Computed values

Calculations on the (111) surface of NiZr2P (space group P21/m, #11) (spin-unpolarized) with DFT (r2SCAN) yield a surface energy σ of 1.74 J/m2.

Calculations on the (110) surface of CuPt3 (space group P4/mmm, #123) (9.7 Å thick film) with PET-OMAD-S (machine-learned potential) yield a surface energy σ of 2.09 J/m2.

With DFT (r2SCAN), we obtain for the (10-10) surface of GaV4C3 (space group P63/mmc, #194) a surface energy σ of 2.02 J/m2.

With DFT (r2SCAN), we obtain for the (100) surface of Nd3NSe3 (space group Pnma, #62) a surface energy σ of 0.37 J/m2.

Calculations on the (111) surface of Mg3Ag7Hg2 (space group P4/mmm) with DFT (r2SCAN) yield a surface energy σ of 0.80 J/m2.

With r²SCAN+rVV10, we obtain for the (10-2) surface of AgSbSe (space group P21/c, #14) a surface energy σ of 0.32 J/m2.

Calculations on the (100) surface of Ga3Fe13 (space group Amm2, #38) with DFT (r2SCAN) yield a surface energy σ of 1.93 J/m2.

Calculations on the (110) surface of Cr6Ti5HfGe6 (space group Amm2, #38) with DFT (r2SCAN) yield a surface energy σ of 1.98 J/m2.

With BEEF-vdW, we obtain for the (11-20) surface of Mo3Ti2 (space group R-3m, #166) (8.8 Å thick film) (remark: doubtful: it includes the strain energy of another functional's geometry) a surface energy σ of 2.42 J/m2.

With DFT (r2SCAN), we obtain for the (001) surface of Bi2ErO4Br (space group P4/mmm, #123) (outermost layer half a plane of Br, subsurface Bi) a surface energy σ of 0.36 J/m2.

Calculations on the (20-21) surface of Zr2CAs (space group P63/mmc) with DFT (PBEsol) yield a surface energy σ of 1.79 J/m2.

Calculations on the (001) surface of Ba3Sc2O5S (space group P4/mmm) (ending in half a plane of S over Ba) with DFT (r2SCAN) yield a surface energy σ of 0.58 J/m2.

With DFT (r2SCAN), we obtain for the (11-20) surface of FrK2H3 (space group P-3m1) (4.1 Å film) a surface energy σ of 0.21 J/m2.

With r²SCAN+rVV10, we obtain for the (112) surface of dipotassium trisulfide (space group Cmc21, #36) a surface energy σ of 0.35 J/m2.

Calculations on the (011) surface of hafnium(IV) selenite (space group P21/c, #14) (outermost layer O, subsurface Se and O) with DFT (r2SCAN) yield a surface energy σ of 0.63 J/m2.

Calculations on the (100) surface of BaIr4Bi12 (space group Im-3) with DFT (r2SCAN) yield a surface energy σ of 0.59 J/m2.

Calculations on the (0001) surface of Hf2BSb (space group P63/mmc, #194) with DFT (r2SCAN) yield a surface energy σ of 1.43 J/m2.

Calculations on the (100) surface of RhSbO4 (space group I41md, #109) (outermost layer O, subsurface RhSbO2) with DFT (r2SCAN) yield a surface energy σ of 1.38 J/m2.

Calculations on the (001) surface of Ca2BeN2 (space group P21/c) with DFT (r2SCAN) yield a surface energy σ of 0.82 J/m2.

Calculations on the (011) surface of PbCs2Te3 (space group Pnma, #62) with r²SCAN+rVV10 yield a surface energy σ of 0.24 J/m2.

With DFT (r2SCAN), we obtain for the (0001) surface of AlIrMg2 (space group P63/mmc, #194) a surface energy σ of 0.91 J/m2.

With DFT (r2SCAN), we obtain for the (121) surface of LuReN3 (space group Pnma) a surface energy σ of 1.29 J/m2.

Calculations on the (11-20) surface of VTaNa2Se4 (space group P-6m2, #187) (6.9 Å thick film) with MACE-MPA-0 (machine-learned potential) yield a surface energy σ of 0.52 J/m2.

Calculations on the (101) surface of Fe8Ba6S15 (space group I4/m, #87) (outermost layer half a plane of S, subsurface Fe) with DFT (r2SCAN) yield a surface energy σ of 0.57 J/m2.